DFT results

- monoclinic MnS4TiV in Cm: DFT-r2SCAN elastic stiffness C46 5.7 GPa
- Zr5Bi in Cmmm: DFT-r2SCAN elastic stiffness C11 116 GPa, elastic stiffness C12 66.3 GPa, elastic stiffness C13 105 GPa, elastic stiffness C22 149 GPa, elastic stiffness C23 62.4 GPa, elastic stiffness C33 115 GPa
- Sr2ZrSnO6 in P21/c: DFT-r2SCAN elastic stiffness C11 273 GPa, elastic stiffness C12 114 GPa, elastic stiffness C13 108 GPa, elastic stiffness C22 273 GPa, elastic stiffness C23 93.8 GPa, elastic stiffness C33 287 GPa
- rhombohedral BaO8S2V in R-3: r2SCAN+U elastic stiffness C11 120 GPa, elastic stiffness C12 34.5 GPa, elastic stiffness C13 42.8 GPa, elastic stiffness C33 69.0 GPa, elastic stiffness C44 47.7 GPa, elastic stiffness C14 18.0 GPa
- orthorhombic Al5Ir6Sc in Immm: DFT-r2SCAN elastic stiffness C11 403 GPa, elastic stiffness C12 174 GPa, elastic stiffness C13 136 GPa, elastic stiffness C22 358 GPa, elastic stiffness C23 170 GPa, elastic stiffness C33 409 GPa
- ScZr2Ir in Immm: DFT-r2SCAN elastic stiffness C11 166 GPa, elastic stiffness C12 56.2 GPa, elastic stiffness C13 101 GPa, elastic stiffness C22 187 GPa, elastic stiffness C23 46.0 GPa, elastic stiffness C33 190 GPa
- orthorhombic B3NbNi in Cmcm: DFT-r2SCAN elastic stiffness C44 80.3 GPa
- La3Rh2Zn4 in C2/m: DFT-r2SCAN elastic stiffness C11 83.9 GPa, elastic stiffness C12 70.4 GPa, elastic stiffness C13 47.8 GPa, elastic stiffness C22 105 GPa, elastic stiffness C23 70.6 GPa, elastic stiffness C33 83.4 GPa
- orthorhombic Co3Ti4Zn in Pmmm: DFT-r2SCAN elastic stiffness C44 47.0 GPa, elastic stiffness C55 95.3 GPa, elastic stiffness C66 99.6 GPa
- triclinic C10H12F6FeN4O6S2 in P-1: r2SCAN+rVV10 elastic stiffness C44 6.6 GPa, elastic stiffness C55 9.2 GPa, elastic stiffness C66 6.6 GPa, elastic stiffness C14 -0.3 GPa, elastic stiffness C15 -1.4 GPa, elastic stiffness C16 -2.1 GPa
- monoclinic CoGaLa in C2/m: DFT-r2SCAN elastic stiffness C11 104 GPa, elastic stiffness C12 53.9 GPa, elastic stiffness C13 30.1 GPa, elastic stiffness C22 138 GPa, elastic stiffness C23 40.0 GPa, elastic stiffness C33 111 GPa
- monoclinic Ga4Pt2Y3 in C2/m: DFT-r2SCAN elastic stiffness C11 163 GPa, elastic stiffness C12 86.9 GPa, elastic stiffness C13 53.3 GPa, elastic stiffness C22 187 GPa, elastic stiffness C23 69.4 GPa, elastic stiffness C33 155 GPa
- tetragonal CaGe2IrRh in I-4m2: DFT-r2SCAN elastic stiffness C11 230 GPa, elastic stiffness C12 90.9 GPa, elastic stiffness C13 70.9 GPa, elastic stiffness C33 180 GPa, elastic stiffness C44 60.1 GPa, elastic stiffness C66 98.1 GPa
- hexagonal Cu6InSn in P-6m2: DFT-r2SCAN elastic stiffness C11 163 GPa, elastic stiffness C12 97.7 GPa, elastic stiffness C13 96.0 GPa, elastic stiffness C33 219 GPa, elastic stiffness C44 54.0 GPa
- Ga2SiO4F2 in Pnma: DFT-r2SCAN elastic stiffness C44 107 GPa, elastic stiffness C55 107 GPa, elastic stiffness C66 79.5 GPa
- monoclinic LaNi2O4 in C2/c: r2SCAN+U elastic stiffness C46 3.2 GPa